DFT results

trigonal Y2Pt12Si7 (P-3) by r2SCAN => real permittivity ε′ at 633 nm -1.2, absorptive part ε_2 of the complex permittivity for 633 nm light 17
orthorhombic Sr2IrP (Amm2) by r2SCAN+rVV10 => real permittivity ε′ at 633 nm 9.5, absorptive part ε_2 of the complex permittivity for 633 nm light 11
tetragonal Pd2Cu9Au (P4/mmm) by r2SCAN => real permittivity ε′ at 633 nm -13, absorptive part ε_2 of the complex permittivity for 633 nm light 14
monoclinic Mg2Pd2Au3 (C2/m) by r2SCAN => real permittivity ε′ at 633 nm -8.0, absorptive part ε_2 of the complex permittivity for 633 nm light 13
Nb2PdS6 (C2/m) by r2SCAN+rVV10 => real permittivity ε′ at 633 nm 13, absorptive part ε_2 of the complex permittivity for 633 nm light 6.6
orthorhombic Ni3Zn2Al8 (Cmmm) by r2SCAN => real permittivity ε′ at 633 nm 3.6, absorptive part ε_2 of the complex permittivity for 633 nm light 18
orthorhombic Y3Ru2Sn7 (Cmmm) by r2SCAN => real permittivity ε′ at 633 nm 1.8, absorptive part ε_2 of the complex permittivity for 633 nm light 19
hexagonal CaNi3Sn2 (P63/mmc) by r2SCAN => real permittivity ε′ at 633 nm -2.9, absorptive part ε_2 of the complex permittivity for 633 nm light 11
hexagonal Sc4SnC2Bi (P-6m2) by r2SCAN => real permittivity ε′ at 633 nm 0.06, absorptive part ε_2 of the complex permittivity for 633 nm light 19
tetragonal Sr2CoTiO6 (P4/mmm) by r2SCAN+U => real permittivity ε′ at 633 nm 4.2, absorptive part ε_2 of the complex permittivity for 633 nm light 8.1
orthorhombic PdPt (Pmmn) by r2SCAN => real permittivity ε′ at 633 nm -21, absorptive part ε_2 of the complex permittivity for 633 nm light 21
monoclinic Zr2NiSi (P21/m) by r2SCAN => real permittivity ε′ at 633 nm -0.82, absorptive part ε_2 of the complex permittivity for 633 nm light 15
cubic CoIrAl2 (Fm-3m) by r2SCAN => absorptive part ε_2 of the complex permittivity for 633 nm light 16
orthorhombic HfNbB2 (Amm2) by r2SCAN => real permittivity ε′ at 633 nm 5.4, absorptive part ε_2 of the complex permittivity for 633 nm light 19
CaMnPdAs2 (I-4m2) by r2SCAN => real permittivity ε′ at 633 nm 1.7, absorptive part ε_2 of the complex permittivity for 633 nm light 11
monoclinic Cu2PdSe3 (C2/m) by r2SCAN => real permittivity ε′ at 633 nm -5.0, absorptive part ε_2 of the complex permittivity for 633 nm light 10
tetragonal SrMnRuGe2 (I-4m2) by r2SCAN => real permittivity ε′ at 633 nm 5.3, absorptive part ε_2 of the complex permittivity for 633 nm light 15
Cu2MnCr3O8 (R-3m) by r2SCAN+U => real permittivity ε′ at 633 nm 4.5, absorptive part ε_2 of the complex permittivity for 633 nm light 3.0
orthorhombic La2ZnAl3 (Fmmm) by r2SCAN => real permittivity ε′ at 633 nm 0.34, absorptive part ε_2 of the complex permittivity for 633 nm light 23
hexagonal Zr2PdAs2 (P63/mmc) by r2SCAN => real permittivity ε′ at 633 nm 2.5, absorptive part ε_2 of the complex permittivity for 633 nm light 19
Hf4ZrGa (C2/m) by r2SCAN => real permittivity ε′ at 633 nm -5.6, absorptive part ε_2 of the complex permittivity for 633 nm light 22
Ir2PtB2 (I4/mmm) by r2SCAN => real permittivity ε′ at 633 nm -6.3, absorptive part ε_2 of the complex permittivity for 633 nm light 22
hexagonal LiIr (P-6m2) by r2SCAN => real permittivity ε′ at 633 nm 7.9, absorptive part ε_2 of the complex permittivity for 633 nm light 11
tetragonal TaWIr2 (P4/mmm) by r2SCAN => real permittivity ε′ at 633 nm 11, absorptive part ε_2 of the complex permittivity for 633 nm light 22
ScMg4 (I4/mmm) by r2SCAN => real permittivity ε′ at 633 nm -16, absorptive part ε_2 of the complex permittivity for 633 nm light 23
hexagonal YV6Sn2Ge4 (P6/mmm) by r2SCAN => real permittivity ε′ at 633 nm 3.4, absorptive part ε_2 of the complex permittivity for 633 nm light 16
cubic GdMgZn2 (Fm-3m) by r2SCAN => real permittivity ε′ at 633 nm 1.9, absorptive part ε_2 of the complex permittivity for 633 nm light 21
TbB4 (P4/mbm) by r2SCAN => real permittivity ε′ at 633 nm 0.86, absorptive part ε_2 of the complex permittivity for 633 nm light 7.7
tetragonal LaSbTe (I4/mmm) by r2SCAN+rVV10 => real permittivity ε′ at 633 nm 3.9, absorptive part ε_2 of the complex permittivity for 633 nm light 4.2
orthorhombic Pd2Pt2Cu (Immm) by r2SCAN => real permittivity ε′ at 633 nm -18, absorptive part ε_2 of the complex permittivity for 633 nm light 21
Mg12PtIn3 (P4/mmm) by r2SCAN => real permittivity ε′ at 633 nm -27, absorptive part ε_2 of the complex permittivity for 633 nm light 14